| formula | space group | case | method | remark | result |
|---|---|---|---|---|---|
| AgInGeSe4 | I-4 | - | AMSET without the carriers' screening of phonons (r2SCAN's bands fitted to HSE06's, with spin-orbit coupling) | - | n-type carrier mobility at 900 K computed with AMSET 88 cm² V⁻¹ s⁻¹; maximum n-type power factor at 900 K (AMSET) 5.9 μW/(cm K²); n-type Seebeck coefficient S (10¹⁹ cm⁻³, 900 K, AMSET) -217 μV K⁻¹; peak n-type ZT at 900 K with an assumed lattice thermal conductivity 0.41; electron drift mobility along the second-best axis at T = 900 K from AMSET 94 cm² V⁻¹ s⁻¹; intrinsic electron–polar-phonon scattering rate at 900 K 95.0 per ps |
| KZnIn6 | P4/mmm | - | r²SCAN | - | imaginary dielectric function ε_2 (interband only) at 0.5 eV 105; imaginary dielectric function ε_2 (interband only) at 0.75 eV 74; imaginary dielectric function ε_2 (interband only) at 1 eV 45; imaginary dielectric function ε_2 (interband only) at 1.25 eV 37; imaginary dielectric function ε_2 (interband only) at 1.5 eV 30; imaginary dielectric function ε_2 (interband only) at 2 eV 19 |
| RbPt4Ge4 | I4/m | - | r²SCAN | - | shear modulus G 43 GPa; Young's modulus 115 GPa |
| La3BiSn4O14 | R-3m | 119Sn Mössbauer spectrum | r²SCAN | - | average Mössbauer isomer shift (IS) referenced to CaSnO3 or SnO2 0.13 mm/s |
| Ta2RhS6 | C2/m | - | r2SCAN+rVV10 | - | V_zz(Rh) 11.6 ×10²¹ V/m²; (V_xx − V_yy)/V_zz at the Rh site 0.66; V_zz(Ta) -11.1 ×10²¹ V/m²; (V_xx − V_yy)/V_zz at the Ta site 0.52; Ta quadrupolar coupling constant C_Q (absolute value) 852 MHz; max. NQR freq. (Ta) 177 MHz |
| Ba4FeTaO8 | Cmmm | - | r2SCAN+U shifted to the HSE06 gap | - | photon energy hν at the 1 per micron onset of direct absorption 3.70 eV; theoretical onset–gap separation (E_onset − E_gap) 0.52 eV; photon energy hν at the 10 per micron onset of direct absorption 4.14 eV; linear absorption coefficient (direct transitions, 589 nm) 0.00 per μm; ideal solar conversion efficiency of a 0.5 micron thick PV cell without phonon-assisted absorption 0.5 % |
| Hf2AlSn | P21/m | - | r²SCAN | - | ΔH_f -0.36 eV/atom |
| LaRu2RhGa4 | R-3m | - | r²SCAN | - | V_zz(La) 0.04 ×10²¹ V/m²; V_zz(Ru) 1.11 ×10²¹ V/m²; (V_xx − V_yy)/V_zz at the Ru site 0.00; Ru quadrupolar coupling constant C_Q (absolute value) 12.3 MHz; max. NQR freq. (Ru) 3.69 MHz; V_zz(Rh) -2.84 ×10²¹ V/m² |
| cubic AlAs(111)A on a trigonal AgScSe2(0001) substrate | - | - | r2SCAN+rVV10 | - | work of interfacial separation 1.24 J m-2; minimum distance across the interface d_min 2.41 Å; potential step due to the interface dipole 0.57 eV |
| PbNi3(P2O7)2 | P21/c | - | r2SCAN+U | - | elastic stiffness constant C11 165 GPa; elastic stiffness constant C12 64.8 GPa; elastic stiffness constant C13 80.4 GPa; elastic stiffness constant C22 157 GPa; elastic stiffness constant C23 71.1 GPa; elastic stiffness constant C33 219 GPa |
| Ti8C3N4 | R-3m | spin-orbit: if heavy | anisotropic Eliashberg theory in r2SCAN | - | T_c (anisotropic Eliashberg, r2SCAN, any SOC correction included) 0.0 K |
| a-SiN:H (63 at.% Si, 18 at.% N and 19 at.% H, ρ = 2.310 g/cm³) | - | - | r2SCAN+rVV10 | a learned potential made the glass | electronic dielectric constant 10.5; static permittivity ε_s 12.8 |
| Ba2MgBi2 | Cmc21 | Eu on Ba's site, site 4a at 0 0.03 0, in the growth that favours it most | r2SCAN+rVV10 with HSE06 band edges | further charges may be stable | formation energy at the VBM for charge state +1 0.09 eV; formation energy at the VBM for charge state 0 0.05 eV |
| CoPd5Pb2Bi2Se4 | P2/m | - | r²SCAN | - | site magnetic moment (max.) 1.62 Bohr magnetons; magnetization 0.00 T; magnitude of the spin polarization at the Fermi level 0.00 %; energy change from FM to the most stable non-FM ordering -10.6 meV per magnetic atom |
| ordered Sr0.25Ca0.75S | P4/mmm | -1.5% uniaxial strain along [110] | GGA-PBEsol | - | min. optical phonon freq. at Γ (imag. as negative) 71.92 cm⁻¹; orientationally averaged electronic relative permittivity ε_r,∞ 5.142; long-wavelength index of refraction (isotropic average) 2.268 |
| TaRu3Si2 | P4/mmm | - | r²SCAN | - | volume-normalised absorption cross-section of a small spherical particle in water over 400–700 nm 10 μm²/μm³; volume-normalised absorption cross-section of a small spherical particle in water over 700–1350 nm 8.7 μm²/μm³ |
| Sr2CrSnO6 | P4/mmm | - | r2SCAN+U | - | in-plane (ab) electron effective mass 15 mₑ |
| As2SO6 | P21212 | (001)-oriented surface, top layer 2 O, then As2S, from the bulk band edges | r2SCAN+rVV10 | - | surface electron affinity 2.48 eV |
| KEuW2O8 | C2/c | Mössbauer hyperfine parameters of 151Eu | r²SCAN | - | δ_IS (Eu, rel. to EuF3) 1.9 mm/s |
| calcium orthostannate (Ca2SnO4) | Pbam | - | GGA-PBEsol | - | m_e* 0.37 mₑ |
| CsLiSO3·2H2O | Cm | p-type carriers | r2SCAN+SOC | - | peak thermoelectric power factor per relaxation time at 300 K 12 ×10¹⁰ W/(m K² s); peak thermoelectric power factor per relaxation time at 600 K 16 ×10¹⁰ W/(m K² s); peak thermoelectric power factor per relaxation time at 900 K 15 ×10¹⁰ W/(m K² s) |
| pentatitanium trisilicide (Ti5Si3) | I4/mcm | - | r²SCAN | - | elastic stiffness constant C11 310 GPa; elastic stiffness constant C12 56.9 GPa; elastic stiffness constant C13 91.1 GPa; elastic stiffness constant C33 193 GPa; elastic stiffness constant C44 90.1 GPa; elastic stiffness constant C66 103 GPa |
| K2AgMnCl6 | C2/m | - | HSE06 | - | theoretical single-spin-channel band gap 4.94 eV |
| YVO3 | C2/c | - | r2SCAN+U and HSE06 | - | highest polar LO phonon frequency 738 cm⁻¹ |